Sc2Nb3Ge3 (Amm2) by r2SCAN meta-GGA => C11 292 GPa, C12 51.9 GPa, C13 60.6 GPa, C22 261 GPa, C23 102 GPa, C33 279 GPa
AlV (Cmmm) by r2SCAN meta-GGA => C11 163 GPa, C12 60.2 GPa, C13 111 GPa, C22 178 GPa, C23 60.5 GPa, C33 237 GPa